DFT results

At the r2SCAN+U level, trigonal CsFeO8S2 (P-3, #147) shows a vibrational entropy at 50 K of 30 J/(mol K), a vibrational entropy at 100 K of 80 J/(mol K), a vibrational entropy at 200 K of 170 J/(mol K), a vibrational entropy at 298 K of 242 J/(mol K), a vibrational entropy at 600 K of 403 J/(mol K) and a vibrational entropy at 1000 K of 541 J/(mol K).

According to DFT (r2SCAN), rhombohedral Rh3Si7Y (R-3c, #167) has an energy above the convex hull of 5 meV per atom, a cohesive energy of the solid of 5.53 eV per atom, a total density of states (TDOS) at E_F of 0.12 per eV per atom, a band value of the electronic specific heat coefficient of 3.1 mJ/(mol K²) and a density ρ of 5.97 g cm⁻³.

According to PBEsol+DMFT, L12 PtNi3 (Pm-3m) has a Sommerfeld coefficient γ of 40.84 mJ/(mol K²).

According to DFT (r2SCAN), rock salt FRb has a vibrational entropy at 50 K of 11.8 J/(mol K), a vibrational entropy at 100 K of 32.0 J/(mol K), a vibrational entropy at 200 K of 61.2 J/(mol K), a vibrational entropy at 298 K of 79.8 J/(mol K), a vibrational entropy at 600 K of 114.0 J/(mol K) and a vibrational entropy at 1000 K of 139.4 J/(mol K). In the lab, it shows a standard entropy of 77.7 J/(mol K) (298 K).

According to DFT (r2SCAN), Ni2PdB (Cmcm) has an energy above the convex hull of 49 meV per atom, a cohesive energy of the solid of 5.10 eV per atom, a total density of states (TDOS) at E_F of 0.59 per eV per atom, a band value of the electronic specific heat coefficient of 5.60 mJ/(mol K²) and a density ρ of 9.49 g cm⁻³.

According to DFT (r2SCAN), Ti2WNi (P4/mmm) has an energy above the convex hull of 53 meV per atom, a cohesive energy of the solid of 5.68 eV per atom, a total density of states (TDOS) at E_F of 0.82 per eV per atom, a band value of the electronic specific heat coefficient of 7.72 mJ/(mol K²), a density ρ of 9.56 g cm⁻³ and an energy of formation including the spin-orbit interaction of -0.173 eV per atom.

At the DFT (r2SCAN) level, orthorhombic Fe2InY2 (Cmmm, #65) shows an energy above the convex hull of 150 meV per atom, a cohesive energy of the solid of 4.15 eV per atom, a total density of states (TDOS) at E_F of 0.65 per eV per atom, a band value of the electronic specific heat coefficient of 7.65 mJ/(mol K²) and a density ρ of 6.21 g cm⁻³.

According to DFT (r2SCAN), cubic CrMo2V (F-43m, #216) has an energy above the convex hull of 103 meV per atom, a cohesive energy of the solid of 4.85 eV per atom, a total density of states (TDOS) at E_F of 0.52 per eV per atom, a band value of the electronic specific heat coefficient of 4.84 mJ/(mol K²) and a density ρ of 8.59 g cm⁻³.

According to PBEsol+DMFT, monoclinic Fe2Mn (C2/m, #12) (uniaxial strain ε = -1.5% along [010]) has a Sommerfeld coefficient γ of 24.378 mJ/(mol K²).

According to PBEsol+DMFT at 600 K with a fixed double counting, tetragonal C4Ti4W (I4/m, #87) has a magnetic-ion character at the poorer band edge in DMFT, set to 0 if gapless or if a wide band determines the gap of 0.00 % and an electronic heat capacity coefficient by DMFT of 8.73 mJ/(mol K²).

According to DFT (r2SCAN), Sr2ZnIn3 (Pmm2) has an energy above the convex hull of 36 meV per atom, a cohesive energy of the solid of 2.54 eV per atom, a total density of states (TDOS) at E_F of 0.38 per eV per atom, a band value of the electronic specific heat coefficient of 5.34 mJ/(mol K²) and a density ρ of 5.57 g cm⁻³.

At the PBEsol+DMFT level, hexagonal Al3NiTi2(10-10) surface (P63/mmc, #194) (slab thickness = 8.8 Å) shows a Sommerfeld coefficient γ of 25.314 mJ/(mol K²).